First-principles data

According to r2SCAN, CoRhMnSi [F-43m] (-2% (001) biaxial strain) has an average in-plane stress (σxx + σyy)/2 (tensile > 0) of -5.954 GPa. According to PBEsol, TaNb9 [P4/mmm] (+2% biaxial strain in the (001) plane, other dimensions held) has an average in-plane stress (σxx + σyy)/2 (tensile > 0) of 7.342 GPa. According to r2SCAN, FeVF6 [R-3] (ε_biax = +2% in the (0001) plane, all other strains zero) (remark: doubtful) has an average in-plane stress (σxx + σyy)/2 (tensile > 0) of 0.712 GPa. According to rev-vdW-DF2, MnS2 [P63mc] (ε_biax = -3.6% in the (0001) plane, all other strains zero) has an average in-plane stress (σxx + σyy)/2 (tensile > 0) of -4.116 GPa.